Simulation summary

- DyNiSb2 (P4/nmm, no. 129): r2SCAN (remark: has imaginary modes) frequency of the most unstable phonon mode -42 cm⁻¹, highest phonon frequency ω_max 210 cm⁻¹